Crystal & Space group & System & Functional & Remark & Result & observed \\
\hline
AgSBr3 & #2 & - & r2SCAN+rVV10 & - & net magnetic moment μ 0.06 μ_B/atom & - \\
TiMo3 & #123 & - & rSCAN & - & density of states within about 0.2 eV of the Fermi energy 0.702 states/eV per atom; ⟨v_F⟩ 5.810 10⁵ m/s & - \\
otavite (CdCO3) & R-3c & - & HSE06+D3 & - & ΔE_f -1.44 eV/atom & formation enthalpy -750.6 kJ/mol (otavite, 298 K) \\
ZnBeTe2 & #122 & temperature: 300 & r2SCAN+rVV10 & - & phonon thermal conductivity κ_ph in the direction where it is highest, from the Boltzmann equation with r2SCAN at 300 K 17.21 W m-1 K-1; κ_L (avg., isotopically pure, 300 K, r2SCAN-BTE) 17.78 W m-1 K-1; 4ph scattering rate Γ_4ph normalised by the total rate for heat-carrying modes at 300 K (BTE with r2SCAN force constants) 9.4 %; Λ at κ_cum/κ_L = 0.5 (r2SCAN phonon BTE, 300 K) 205.1 nm; κ_L along a at 300 K (BTE, r2SCAN) 17.21 W m-1 K-1; r2SCAN lattice thermal conductivity κ_L in the b direction at 300 K from the phonon Boltzmann equation 17.21 W m-1 K-1 & - \\
Mg5PdZn2 & #69 & silver dopant on a palladium site (Ag_Pd), 1 out of 4 & optB88-vdW & doubtful: it includes the strain energy of another functional's geometry & substitution energy E_sub 1.06 eV & - \\
LiCdInF6 & P42nm & - & r2SCAN & - & DOS effective mass m_d* of the conduction band 0.54 mₑ; N_C (300 K) 1e+19 cm^-3; energy offset of the second conduction band from the first 1.40 eV; hole eff. mass 2.6 mₑ; density of states effective mass of holes 18 mₑ; hole effective density of states (Nv) at 300 K 1.9e+21 cm^-3 & - \\
AgBi2VO6 & #146 & - & r2SCAN & - & mean atoms-in-molecules (AIM) charge on Ag 0.64 e; mean atoms-in-molecules (AIM) charge on Bi 1.99 e; mean atoms-in-molecules (AIM) charge on V 2.28 e; mean atoms-in-molecules (AIM) charge on O -1.15 e & - \\
LaScO3/LaxBi1−xLuO3 (x = 0.5) (substrate: LaScO3(001)) & - & - & a dielectric-dependent hybrid + SOC & - & valence band lineup (first layer measured from the second layer) -0.947 eV; theoretical band gap E_g of the first layer 6.168 eV; theoretical band gap E_g of the second layer 3.872 eV & - \\